Calculated properties

With DFT-r2SCAN, we obtain for NbIrB3 in Cmcm a formation energy relative to the convex hull of 47 meV atom⁻¹, a cohesive energy (E_coh) of 6.95 eV per atom, a DOS at the Fermi level of 0.25 per eV per atom, a Sommerfeld parameter γ from the bare DOS at E_F of 2.90 mJ/(mol K²), a D_calc of 11 g/cm^3 and a formation energy with SOC of -0.517 eV per atom.

With DFT-r2SCAN, we obtain for HfTi2NbN4 in P2/m a formation energy relative to the convex hull of 73 meV atom⁻¹, a cohesive energy (E_coh) of 6.88 eV per atom, a DOS at the Fermi level of 0.41 per eV per atom, a Sommerfeld parameter γ from the bare DOS at E_F of 7.84 mJ/(mol K²), a D_calc of 8.49 g/cm^3 and a formation energy with SOC of -1.712 eV per atom.

With DFT-r2SCAN, we obtain for Ca5Y in P2/m a formation energy relative to the convex hull of 66 meV atom⁻¹, a cohesive energy (E_coh) of 2.36 eV per atom, a DOS at the Fermi level of 0.86 per eV per atom, a Sommerfeld parameter γ from the bare DOS at E_F of 12.18 mJ/(mol K²) and a D_calc of 1.94 g/cm^3.

Calculations on Ru2Al in Cmcm with DFT-r2SCAN yield a formation energy relative to the convex hull of 83 meV atom⁻¹, a cohesive energy (E_coh) of 5.79 eV per atom, a DOS at the Fermi level of 0.73 per eV per atom, a Sommerfeld parameter γ from the bare DOS at E_F of 5.13 mJ/(mol K²) and a D_calc of 9.47 g/cm^3.

With DFT-r2SCAN, we obtain for NdPdSn in Pnma (remark: 4f levels left out) a formation energy relative to the convex hull of 0.0 meV atom⁻¹, a DOS at the Fermi level of 0.62 per eV per atom, a Sommerfeld parameter γ from the bare DOS at E_F of 4.35 mJ/(mol K²), a D_calc of 8.70 g/cm^3 and a formation energy with SOC of -0.963 eV per atom.

Calculations on Y4Ir3Pd in P4/mmm with DFT-r2SCAN yield a formation energy relative to the convex hull of 2 meV atom⁻¹, a cohesive energy (E_coh) of 6.14 eV per atom, a DOS at the Fermi level of 0.44 per eV per atom, a Sommerfeld parameter γ from the bare DOS at E_F of 8.40 mJ/(mol K²), a D_calc of 10.64 g/cm^3 and a formation energy with SOC of -0.869 eV per atom.

Calculations on TiNb4C4 in I4/m with DFT-r2SCAN yield a formation energy relative to the convex hull of 16 meV atom⁻¹, a cohesive energy (E_coh) of 7.50 eV per atom, a DOS at the Fermi level of 0.42 per eV per atom, a Sommerfeld parameter γ from the bare DOS at E_F of 8.91 mJ/(mol K²) and a D_calc of 7.03 g/cm^3.

Calculations on Ca3Au4Zn2Sn2 in P-3m1 with DFT-r2SCAN yield a formation energy relative to the convex hull of 125 meV atom⁻¹, a cohesive energy (E_coh) of 3.23 eV per atom, a DOS at the Fermi level of 0.48 per eV per atom, a Sommerfeld parameter γ from the bare DOS at E_F of 12.3 mJ/(mol K²), a D_calc of 8.29 g/cm^3 and a formation energy with SOC of -0.577 eV per atom.

Calculations on Ba5Sr2Nb3O15 in I4 with DFT-r2SCAN yield a formation energy relative to the convex hull of 28 meV atom⁻¹, a cohesive energy (E_coh) of 6.11 eV per atom, a DOS at the Fermi level of 0.38 per eV per atom, a Sommerfeld parameter γ from the bare DOS at E_F of 22.5 mJ/(mol K²) and a D_calc of 5.86 g/cm^3.

Calculations on BaAg2Sn in R-3m with DFT-r2SCAN yield a formation energy relative to the convex hull of 78 meV atom⁻¹, a cohesive energy (E_coh) of 3.12 eV per atom, a DOS at the Fermi level of 0.29 per eV per atom, a Sommerfeld parameter γ from the bare DOS at E_F of 2.68 mJ/(mol K²), a D_calc of 6.85 g/cm^3 and a formation energy with SOC of -0.359 eV per atom.

With DFT-r2SCAN, we obtain for TaPd12Zn3 in P4/mmm a formation energy relative to the convex hull of 49 meV atom⁻¹, a cohesive energy (E_coh) of 4.24 eV per atom, a DOS at the Fermi level of 0.82 per eV per atom, a Sommerfeld parameter γ from the bare DOS at E_F of 30.9 mJ/(mol K²), a D_calc of 11.66 g/cm^3 and a formation energy with SOC of -0.388 eV per atom.

Calculations on YMg2Cu3 in P6_3/mmc with DFT-r2SCAN yield a formation energy relative to the convex hull of 64 meV atom⁻¹, a cohesive energy (E_coh) of 3.33 eV per atom, a DOS at the Fermi level of 0.50 per eV per atom, a Sommerfeld parameter γ from the bare DOS at E_F of 7.02 mJ/(mol K²) and a D_calc of 5.17 g/cm^3.

Calculations on Y5In2O2 in Imma with DFT-r2SCAN yield a formation energy relative to the convex hull of 80 meV atom⁻¹, a cohesive energy (E_coh) of 5.14 eV per atom, a DOS at the Fermi level of 0.44 per eV per atom, a Sommerfeld parameter γ from the bare DOS at E_F of 9.36 mJ/(mol K²) and a D_calc of 5.50 g/cm^3.

Calculations on Sr2Pd5Ge4 in Cmce with DFT-r2SCAN yield a formation energy relative to the convex hull of 4 meV atom⁻¹, a cohesive energy (E_coh) of 4.31 eV per atom, a DOS at the Fermi level of 0.40 per eV per atom, a Sommerfeld parameter γ from the bare DOS at E_F of 10.2 mJ/(mol K²) and a D_calc of 7.53 g/cm^3.

With r2SCAN+U, we obtain for Sr3AcMn2O8 in Amm2 a formation energy relative to the convex hull of 0.0 meV atom⁻¹, a DOS at the Fermi level of 0.05 per eV per atom, a Sommerfeld parameter γ from the bare DOS at E_F of 1.5 mJ/(mol K²), a D_calc of 6.38 g/cm^3 and a formation energy with SOC of -2.905 eV per atom.

With DFT-r2SCAN, we obtain for SrNi2AsN in Cmcm a formation energy relative to the convex hull of 71 meV atom⁻¹, a cohesive energy (E_coh) of 4.27 eV per atom, a DOS at the Fermi level of 0.45 per eV per atom, a Sommerfeld parameter γ from the bare DOS at E_F of 5.30 mJ/(mol K²) and a D_calc of 6.60 g/cm^3.

With DFT-r2SCAN, we obtain for Fe2NiPt4Cu in P4mm a formation energy relative to the convex hull of 64 meV atom⁻¹, a cohesive energy (E_coh) of 5.33 eV per atom, a DOS at the Fermi level of 0.64 per eV per atom, a Sommerfeld parameter γ from the bare DOS at E_F of 12.16 mJ/(mol K²), a D_calc of 15.47 g/cm^3 and a formation energy with SOC of -0.238 eV per atom.

With r2SCAN+rVV10, we obtain for Ca2PuTe3 in Immm a formation energy relative to the convex hull of 32 meV atom⁻¹, a cohesive energy (E_coh) of 4.34 eV per atom, a DOS at the Fermi level of 0.30 per eV per atom, a Sommerfeld parameter γ from the bare DOS at E_F of 4.32 mJ/(mol K²), a D_calc of 6.10 g/cm^3 and a formation energy with SOC of -1.691 eV per atom.

With DFT-r2SCAN, we obtain for La3Co2Ge7 in Cmmm a formation energy relative to the convex hull of 55 meV atom⁻¹, a cohesive energy (E_coh) of 4.63 eV per atom, a DOS at the Fermi level of 0.56 per eV per atom, a Sommerfeld parameter γ from the bare DOS at E_F of 15.8 mJ/(mol K²) and a D_calc of 7.21 g/cm^3.

Calculations on La2Au4Ga3Sb in P-4m2 with DFT-r2SCAN yield a formation energy relative to the convex hull of 59 meV atom⁻¹, a cohesive energy (E_coh) of 3.98 eV per atom, a DOS at the Fermi level of 0.43 per eV per atom, a Sommerfeld parameter γ from the bare DOS at E_F of 10.1 mJ/(mol K²), a D_calc of 10.58 g/cm^3 and a formation energy with SOC of -0.735 eV per atom.

With DFT-r2SCAN, we obtain for VMo2Cr6 in C2/m a formation energy relative to the convex hull of 113 meV atom⁻¹, a cohesive energy (E_coh) of 4.03 eV per atom, a DOS at the Fermi level of 0.34 per eV per atom, a Sommerfeld parameter γ from the bare DOS at E_F of 7.20 mJ/(mol K²) and a D_calc of 7.54 g/cm^3.

With DFT-r2SCAN, we obtain for Y4PdSi3 in Pmm2 a formation energy relative to the convex hull of 29 meV atom⁻¹, a cohesive energy (E_coh) of 5.20 eV per atom, a DOS at the Fermi level of 0.52 per eV per atom, a Sommerfeld parameter γ from the bare DOS at E_F of 9.76 mJ/(mol K²) and a D_calc of 5.10 g/cm^3.

Calculations on BaCrC in P4/nmm with r2SCAN+rVV10 yield a formation energy relative to the convex hull of 111 meV atom⁻¹, a cohesive energy (E_coh) of 4.53 eV per atom, a DOS at the Fermi level of 0.44 per eV per atom, a Sommerfeld parameter γ from the bare DOS at E_F of 3.09 mJ/(mol K²) and a D_calc of 5.03 g/cm^3.

With r2SCAN+U+rVV10, we obtain for Mn3ICl7 in Cm a formation energy relative to the convex hull of 133 meV atom⁻¹, a DOS at the Fermi level of 0.18 per eV per atom, a Sommerfeld parameter γ from the bare DOS at E_F of 4.6 mJ/(mol K²), a D_calc of 3.27 g/cm^3 and a formation energy with SOC of -1.241 eV per atom.